DFT results

VASP (PBEsol) run on SnSe with Na impurities at 10^17 cm⁻³, grown at 295 °C under conditions corresponding to 1 on a scale from anion-poor (0) to anion-rich (1) (remark: an upper limit) finished: log10 of the compensating charge per cm³ = 12
HSE06 defect energies with mass action run on WS₂ with Ta impurities at 10^20.7 cm⁻³, grown at 900 °C under conditions corresponding to 0.8 on a scale from anion-poor (0) to anion-rich (1) (remark: an upper limit) finished: log10 of the compensating charge per cm³ = 12
Our DFT code (r²SCAN) run on GeO₂ with Al impurities at 10^15.5 cm⁻³, grown at 1000 °C under conditions corresponding to 1 on a scale from anion-poor (0) to anion-rich (1) (remark: an upper limit) finished: log10 of the compensating charge per cm³ = 12